Formula	Symmetry	Case	Method	ΔH_f [eV atom⁻¹]
trigonal Ca2SnTe3	P-3m1, No. 164	-	HSE	-1.29
monoclinic CrNiPd3	C2/c, No. 15	-	r²SCAN	-0.06
Y4MnTe7	Cm	-	r²SCAN	-1.45
SrCaLa2S4	P2/m	-	r2SCAN+rVV10	-2.41
triclinic In2SiO3	P1, No. 1	-	r²SCAN	-1.98
RbZn2BO3Cl2	R32	-	HSE	-1.98
Ti2CoGa	P4/mmm	-	r²SCAN	-0.44
orthorhombic PbCdO3	Pnma, No. 62	-	r²SCAN	-1.10
AgCuZnSiS4	Pc, No. 7	disordered solid solution	r²SCAN	-0.64
hexagonal Zr4NiC3	P63/mmc, No. 194	-	r²SCAN	-0.79
monoclinic Fe2S3N	Pm, No. 6	-	HSE	-0.05
orthorhombic LiEu3O4	Pnma, No. 62	-	r²SCAN	-2.95
monoclinic La7GaNb24O72	Cm, No. 8	-	r²SCAN	-3.05
rhombohedral Sr4CoO6	R-3c, No. 167	-	r2SCAN+U	-2.54
cubic ZnSi64	P-43m, No. 215	-	r²SCAN	0.04
monoclinic FeSbO2At	P21/m, No. 11	-	r2SCAN+rVV10	-0.97